{"compound": "orthorhombic CsPbBr₃", "space_group": "Pnma", "system": "under uniaxial strain of +1.6% in the [001] direction", "method": "r2SCAN", "longest distance from Br to its first shell of neighbours [Å]": 3.256, "mean transverse strain [%]": -0.437}